Calculated properties

[HSE06 hybrid DFT] HfZrO4 [P21/c]: calculated direct gap E_g^dir = 5.37 eV